## BeO [Pnma]
r2SCAN meta-GGA results
ΔE_f: -2.91 eV atom⁻¹
experimental value: BeO (P63mc): formation enthalpy = -143.1 kcal/mol (298 K)

## trigonal Pt3Bi4S2 [P31m]
r²SCAN+rVV10 results
ΔE_f: -0.24 eV atom⁻¹

## orthorhombic Mg2Pd2Ga [Immm]
r2SCAN meta-GGA results
ΔE_f: -0.62 eV atom⁻¹

## Pt0.75Sn0.25O2 [P42/mnm], randomly mixed alloy
r2SCAN meta-GGA results
remark: The cell didn't keep the structure that is given, since the atoms of one kind of site moved 0.23 Å together, so its values are those of a distorted form
ΔE_f: -0.92 eV atom⁻¹